First-principles data

| Crystal | Space group | Functional | Result |
|---|---|---|---|
| VWN2 | Pmm2 | PET-OMat-S (machine-learned potential) | unit cell volume (4 atoms) 38.15 Å³ |
| PdAu2Cu3Sn6 | R3 | DFT (PBEsol) | unit cell volume (hexagonal axes) 718.5 Å³; number of atoms in the cell 36 |
| LiSbO2 | No. 15 | r²SCAN+rVV10 | unit cell volume 450.9 Å³; number of atoms in the cell 32 |
| SnAsBr | No. 156 | PBE+D3(BJ) | unit cell volume 83.52 Å³; number of formula units Z 1; volume per atom 27.84 Å³ |
| RuVCoGa | F-43m | r²SCAN-L | unit cell volume (Z = 4) 204.6 Å³ |
| Si | - | DFT (PBEsol) | unit cell volume 160.6 Å³; number of atoms in the cell 8 |
| Hf2NbO6 | No. 164 | DFT (PBE) | unit cell volume (Z = 1) 96.64 Å³ |
| half-Heusler MnPdSb | - | DFT (PBE) | unit cell volume 240.5 Å³; number of formula units Z 4; volume per atom 20.04 Å³ |
| InGa4As5 | No. 119 | DFT (r2SCAN) | unit cell volume 476.8 Å³; number of atoms in the cell 20 |
| (HBr)(Br2) | No. 2 | r²SCAN+rVV10 | unit cell volume 210.5 Å³; number of atoms in the cell 8 |
| Pb5SnSe4S2 | No. 10 | DFT (r2SCAN) | unit cell volume (Z = 1) 338.4 Å³ |
| BaAu2GaGe | F222 | hybrid DFT (HSE06) | unit cell volume (20 atoms) 466.3 Å³ |
| Mo3Sb7 | Im-3m | DFT (r2SCAN) | unit cell volume 890.4 Å³; number of formula units Z 4 |
| MgCdSi2As4 | I-4 | mBEEF | unit cell volume 377.3 Å³; number of formula units Z 2 |
| MgY2NiAu | No. 65 | PET-OMat-S (machine-learned potential) | unit cell volume 441.7 Å³; number of atoms in the cell 20; volume per atom 22.09 Å³ |
| AlB2P3 | R32 | PET-OMAD-S (machine-learned potential) | unit cell volume (hexagonal axes, Z = 6) 524.6 Å³ |
| SrHgO2 | No. 148 | DFT (r2SCAN) | unit cell volume (hexagonal axes) 671.8 Å³; number of formula units Z 9 |
| ScPt8 | No. 139 | DFT (r2SCAN) | unit cell volume 278.6 Å³; number of atoms in the cell 18; volume per atom 15.48 Å³ |
| TiNi2Pb | No. 225 | DFT (r2SCAN) | unit cell volume (16 atoms) 234.1 Å³; volume per atom 14.63 Å³ |
| WPt5 | Amm2 | DFT (PBEsol) | unit cell volume (Z = 2) 181.1 Å³ |
| (HF)4(ClF) | No. 1 | r²SCAN+D4 | unit cell volume 129.7 Å³; number of formula units Z 1 |
| SO2 | No. 1 | r²SCAN+D3(BJ) | unit cell volume 103.9 Å³; number of formula units Z 2; volume per atom 17.31 Å³ |
| Pb7BiAl16Te32 | No. 97 | HSEsol | unit cell volume 3452 Å³; number of atoms in the cell 112 |
| Cu10Si3 | No. 176 | DFT (r2SCAN) | unit cell volume 308.9 Å³; number of atoms in the cell 26 |
| PdPtTe2 | No. 160 | r²SCAN+rVV10 | unit cell volume (hexagonal axes) 273.6 Å³; number of formula units Z 3 |
| Li2AgPb | No. 216 | PET-MAD-S 1.6 (machine-learned potential) | unit cell volume (16 atoms) 301.7 Å³ |
| AgFeS2 | No. 122 | DFT (r2SCAN) | unit cell volume (16 atoms) 332.3 Å³ |
| Sc2TiB6 | No. 191 | DFT (PBEsol) | unit cell volume 83.94 Å³; number of formula units Z 1; volume per atom 9.327 Å³ |
| HfTi5Mo2Ga4 | No. 12 | SevenNet-0 (machine-learned potential) | unit cell volume 394.2 Å³; number of formula units Z 2 |
| Ca9Y2O12 | Cmcm | hybrid DFT (HSE06) | unit cell volume 1280 Å³; number of atoms in the cell 92 |
| TiPtGe | No. 194 | r²SCAN+D3(BJ)+SOC | unit cell volume (6 atoms) 90.47 Å³; volume per atom 15.08 Å³ |
| Li3NbO4 | No. 139 | hybrid DFT (HSE06) | unit cell volume (16 atoms) 142.4 Å³; volume per atom 8.903 Å³ |